With r2SCAN shifted to the HSE06 gap, we obtain for LiAcRuH6 (P-6m2) a refractive index at long wavelengths of 2.52, an electronic permittivity of 6.37, a refractive index at 589 nm of 2.63, a birefringence at long wavelengths of 0.245, a birefringence at 589 nm of 0.118 and an onset of direct absorption at 1 per μm of 1.44 eV. Calculations on C8H10N8O4Zn2 (C2/c, monoclinic) with r2SCAN+rVV10 shifted to the HSE06 gap yield a refractive index at long wavelengths of 1.57, an electronic permittivity of 2.45, a refractive index at 589 nm of 1.59, a birefringence at long wavelengths of 0.142, a birefringence at 589 nm of 0.151 and a Abbe number of 40.